## SrFe3NiP12 (space group R-3)
r2SCAN with spin-orbit coupling results
E_inv (r2SCAN, negative for inverted bands): -0.30 eV